DFT results

Compound & Space group & Method & Result \\
\hline
Al2 As4 Ca1 Sr2 & C2/m & r2SCAN+rVV10 & unit cell volume 448.7 Å³; number of formula units Z 2; volume per atom 24.93 Å³ \\
FeSi-type OsSi & - & DFT-PBEsol & unit cell volume (8 atoms) 106.7 Å³ \\